When L12 Fe3Ge (uniaxial strain ε = -3% along [111]) is calculated with PBEsol+DMFT, the linear specific heat coefficient γ is 127.88 mJ/(mol K²).
We ran r²SCAN+rVV10 on monoclinic C4H10Hg2O6P2 (P2_1/c) and found that its phonon entropy Sph(50 K) is 55 J/(mol K), its phonon entropy Sph(100 K) is 127 J/(mol K), its phonon entropy Sph(200 K) is 247 J/(mol K), its phonon entropy Sph(298 K) is 341 J/(mol K), its phonon entropy Sph(600 K) is 576 J/(mol K) and its phonon entropy Sph(1000 K) is 802 J/(mol K).
When monoclinic La6Ag3Al (P2_1/m) is calculated with DFT (r2SCAN), the ΔE_hull is 42 meV per atom, the E_coh is 3.80 eV/atom, the Fermi-level density of states is 0.93 per eV per atom, the band-structure Sommerfeld coefficient γ_band is 21.9 mJ/(mol K²) and the mass density is 6.66 g cm⁻³.
When the rhombohedral Pd5Ni(10-10) surface (R32) (d_slab = 4.0 Å) is calculated with PBEsol+DMFT, the linear specific heat coefficient γ is 36.504 mJ/(mol K²).
We ran PBEsol+DMFT on NiAgIr3 (Cm) and found that its linear specific heat coefficient γ is 18.130 mJ/(mol K²).
We ran r²SCAN+rVV10 on tetragonal LaSbOSe2 (P4/nmm) and found that its ΔE_hull is 0.0 meV per atom, its E_coh is 4.93 eV/atom, its Fermi-level density of states is 0.005 per eV per atom, its band-structure Sommerfeld coefficient γ_band is 0.055 mJ/(mol K²), its mass density is 6.04 g cm⁻³ and its formation energy with SOC is -1.875 eV/atom.
We ran DFT (r2SCAN) on Ba2SrIrO6 (C2/m) and found that its phonon entropy Sph(50 K) is 34 J/(mol K), its phonon entropy Sph(100 K) is 94 J/(mol K), its phonon entropy Sph(200 K) is 195 J/(mol K), its phonon entropy Sph(298 K) is 272 J/(mol K), its phonon entropy Sph(600 K) is 428 J/(mol K) and its phonon entropy Sph(1000 K) is 551 J/(mol K).
When PmTbIn2Te4 (P2/m) is calculated with r²SCAN+rVV10 (remark: 4f levels left out), the ΔE_hull is 28 meV per atom, the Fermi-level density of states is 0.03 per eV per atom, the band-structure Sommerfeld coefficient γ_band is 0.48 mJ/(mol K²), the mass density is 6.40 g cm⁻³ and the formation energy with SOC is -1.134 eV/atom.
When rhombohedral Ru3Se4 (R-3m) is calculated with PBEsol+DMFT, the linear specific heat coefficient γ is 25.480 mJ/(mol K²).
When tetragonal Al2BiSb (I-42d) is calculated with r²SCAN+rVV10, the constant-volume heat capacity at 50 K is 34.4 J/(mol K), the constant-volume heat capacity at 100 K is 58.0 J/(mol K), the constant-volume heat capacity at 200 K is 83.2 J/(mol K), the constant-volume heat capacity at 298 K is 91.6 J/(mol K), the constant-volume heat capacity at 600 K is 97.6 J/(mol K) and the constant-volume heat capacity at 1000 K is 98.8 J/(mol K).
When rhombohedral Cd2Fe3Si (R-3m) (under biaxial strain of +2.4% in the (0001) plane) is calculated with PBEsol+DMFT, the linear specific heat coefficient γ is 187.44 mJ/(mol K²).
We ran DFT (r2SCAN) on triclinic Ni7CuZn4 (P-1) and found that its ΔE_hull is 64 meV per atom, its E_coh is 3.63 eV/atom, its Fermi-level density of states is 0.72 per eV per atom, its band-structure Sommerfeld coefficient γ_band is 20.3 mJ/(mol K²) and its mass density is 9.03 g cm⁻³.
When La4Y3S8 (C2/m) is calculated with r²SCAN+rVV10, the ΔE_hull is 82 meV per atom, the E_coh is 6.01 eV/atom, the Fermi-level density of states is 0.38 per eV per atom, the band-structure Sommerfeld coefficient γ_band is 13.5 mJ/(mol K²) and the mass density is 4.84 g cm⁻³.
When monoclinic Sc5HfN4 (C2/m) is calculated with DFT (r2SCAN), the ΔE_hull is 55 meV per atom, the E_coh is 6.27 eV/atom, the Fermi-level density of states is 0.33 per eV per atom, the band-structure Sommerfeld coefficient γ_band is 7.7 mJ/(mol K²), the mass density is 5.46 g cm⁻³ and the formation energy with SOC is -1.706 eV/atom.
When rhombohedral TiZr5C3 (R3) is calculated with PBEsol+DMFT, the linear specific heat coefficient γ is 11.403 mJ/(mol K²).
When monoclinic Ca3Au3Ga (C2/m) is calculated with DFT (r2SCAN), the ΔE_hull is 42 meV per atom, the E_coh is 3.54 eV/atom, the Fermi-level density of states is 0.54 per eV per atom, the band-structure Sommerfeld coefficient γ_band is 8.96 mJ/(mol K²), the mass density is 7.74 g cm⁻³ and the formation energy with SOC is -0.791 eV/atom.
When cubic SrCu3Mn4O12 (Im-3) is calculated with r²SCAN+U, the phonon entropy Sph(50 K) is 8 J/(mol K), the phonon entropy Sph(100 K) is 54 J/(mol K), the phonon entropy Sph(200 K) is 192 J/(mol K), the phonon entropy Sph(298 K) is 326 J/(mol K), the phonon entropy Sph(600 K) is 624 J/(mol K) and the phonon entropy Sph(1000 K) is 866 J/(mol K).
When monoclinic W2V2S5Te3 (Pm) is calculated with PBEsol+DMFT, the linear specific heat coefficient γ is 20.45 mJ/(mol K²).
When hexagonal SrNi5 (P6/mmm) is calculated with DFT (r2SCAN), the ΔE_hull is 42 meV per atom, the E_coh is 4.16 eV/atom, the Fermi-level density of states is 0.90 per eV per atom, the band-structure Sommerfeld coefficient γ_band is 12.78 mJ/(mol K²) and the mass density is 7.46 g cm⁻³.
When monoclinic Ca2Ti3O8 (C2/m) is calculated with a learned potential, harmonic, on a structure that the potential relaxed and DFT didn't, the MLIP ratio of the top to the bottom of the first phonon gap (1 if gapless) is 1, the ZPE (MLIP) is 71.0 meV per atom and the vibrational contribution to the entropy at T = 298 K (ML potential) is 222 J/(mol K).
We ran DFT (r2SCAN) on hexagonal nickel germanide (NiGe) (P6_3/mmc) and found that its ΔE_hull is 28 meV per atom, its E_coh is 4.50 eV/atom, its Fermi-level density of states is 0.44 per eV per atom, its band-structure Sommerfeld coefficient γ_band is 2.08 mJ/(mol K²) and its mass density is 7.93 g cm⁻³.
When cubic V7Ru (Im-3m) is calculated with DFT (r2SCAN), the ΔE_hull is 15 meV per atom, the E_coh is 5.06 eV/atom, the Fermi-level density of states is 1.25 per eV per atom, the band-structure Sommerfeld coefficient γ_band is 23.60 mJ/(mol K²) and the mass density is 7.21 g cm⁻³.
When CaBi2O4 (C2/m) is calculated with DFT (r2SCAN), the constant-volume heat capacity at 50 K is 37.1 J/(mol K), the constant-volume heat capacity at 100 K is 73.5 J/(mol K), the constant-volume heat capacity at 200 K is 125.3 J/(mol K), the constant-volume heat capacity at 298 K is 147.7 J/(mol K), the constant-volume heat capacity at 600 K is 167.3 J/(mol K) and the constant-volume heat capacity at 1000 K is 171.5 J/(mol K). Experiment gives CaBi2O4 (C2/c) a heat capacity of 151.3 J/(mol K) (298.15 K).
When C14 Laves phase NbFe2 (P6_3/mmc) is calculated with DFT (r2SCAN), the ΔE_hull is 3 meV per atom, the E_coh is 5.28 eV/atom, the Fermi-level density of states is 0.88 per eV per atom, the band-structure Sommerfeld coefficient γ_band is 6.24 mJ/(mol K²) and the mass density is 8.25 g cm⁻³.
When tetragonal V2RhAu (P4/mmm) is calculated with DFT (r2SCAN), the ΔE_hull is 78 meV per atom, the E_coh is 4.79 eV/atom, the Fermi-level density of states is 0.83 per eV per atom, the band-structure Sommerfeld coefficient γ_band is 7.84 mJ/(mol K²), the mass density is 11.54 g cm⁻³ and the formation energy with SOC is -0.269 eV/atom.
We ran DFT (r2SCAN) on Cu2InF6 (Pnnm) and found that its phonon entropy Sph(50 K) is 28.8 J/(mol K), its phonon entropy Sph(100 K) is 84.6 J/(mol K), its phonon entropy Sph(200 K) is 185.4 J/(mol K), its phonon entropy Sph(298 K) is 260.1 J/(mol K), its phonon entropy Sph(600 K) is 406.8 J/(mol K) and its phonon entropy Sph(1000 K) is 519.3 J/(mol K).
When rhombohedral BaMg2(AsO4)2 (R-3) is calculated with DFT (r2SCAN), the phonon entropy Sph(50 K) is 20 J/(mol K), the phonon entropy Sph(100 K) is 65 J/(mol K), the phonon entropy Sph(200 K) is 162 J/(mol K), the phonon entropy Sph(298 K) is 247 J/(mol K), the phonon entropy Sph(600 K) is 434 J/(mol K) and the phonon entropy Sph(1000 K) is 590 J/(mol K).
We ran DFT (r2SCAN) on tetragonal MgVCu4Al2 (P4/mmm) and found that its ΔE_hull is 85 meV per atom, its E_coh is 3.80 eV/atom, its Fermi-level density of states is 0.30 per eV per atom, its band-structure Sommerfeld coefficient γ_band is 5.60 mJ/(mol K²) and its mass density is 5.96 g cm⁻³.
When NaMn3Br8 (C2/m) is calculated with r²SCAN+U+rVV10, quasi-harmonic to first order, at constant pressure, with the electrons' part, if any, the heat capacity at constant pressure at 300 K (r2SCAN+U) is 301 J/(mol K).
We ran DFT (r2SCAN) on La14InSn (P4/mmm) and found that its ΔE_hull is 16 meV per atom, its E_coh is 4.01 eV/atom, its Fermi-level density of states is 1.05 per eV per atom, its band-structure Sommerfeld coefficient γ_band is 39.7 mJ/(mol K²), its mass density is 6.46 g cm⁻³ and its formation energy with SOC is -0.220 eV/atom.
When rhombohedral Hf2Fe3Ge (R-3m) is calculated with DFT (r2SCAN), the ΔE_hull is 40 meV per atom, the E_coh is 5.47 eV/atom, the Fermi-level density of states is 0.39 per eV per atom, the band-structure Sommerfeld coefficient γ_band is 5.52 mJ/(mol K²), the mass density is 11.3 g cm⁻³ and the formation energy with SOC is -0.370 eV/atom.
When tetragonal Pd4Pt5Zn (P4/mmm) is calculated with DFT (r2SCAN), the ΔE_hull is 27 meV per atom, the E_coh is 4.78 eV/atom, the Fermi-level density of states is 1.44 per eV per atom, the band-structure Sommerfeld coefficient γ_band is 34.0 mJ/(mol K²), the mass density is 16.36 g cm⁻³ and the formation energy with SOC is -0.152 eV/atom.